Simulation summary

non-crystalline Si–Ta–Al–O (22.6 at.% Si, 8.1 at.% Ta, 1.6 at.% Al and 67.7 at.% O) / HSE06 (remark: a learned potential made the glass) / calculated gap with tail states: 5.341 eV
AgBa2Sb2 (C2/m) / r2SCAN+rVV10 / interband ε2 (3 eV): 9.5 / interband ε2 (5 eV): 6.7